Computed values

Task: estimate the HSE06 result for Ga<sub>2</sub>Mg<sub>2</sub>N<sub>4</sub>Sr (#12).
Answer: total magnetic moment per formula unit 0.00 μB